Compound, Space group, Case, Functional, "Electronic heat capacity coefficient calculated with r2SCAN, after any correction for spin-orbit interaction [mJ/(mol K²)]"
tetragonal Ti2Zn3Al3, P4mm, spin-orbit: if heavy, r²SCAN with the coupling to phonons, 7.35
rhombohedral Ti3NbC2N2, R-3m, spin-orbit: if heavy, r²SCAN with the coupling to phonons, 11.53
cubic PdGa2, Fm-3m, spin-orbit: if heavy, r²SCAN with the coupling to phonons, 4.57
tetragonal CuBe2, I4/mmm, spin-orbit: if heavy, r²SCAN with the coupling to phonons, 1.55
tetragonal Ca8Mg, I4/mmm, -, r²SCAN with the coupling to phonons, 25.85
tetragonal ZrNbC2, P4/mmm, spin-orbit: if heavy, r²SCAN with the coupling to phonons, 4.97